Simulation summary

Calculations on ordered As₂Se₁.₅Te₁.₅ (Cm) with r²SCAN+D3(BJ) yield a theoretical smallest direct gap of 0.518 eV.

With DD-RSH-CAM, we obtain for Na2H16SO12 (P-1) a theoretical smallest direct gap of 10.74 eV.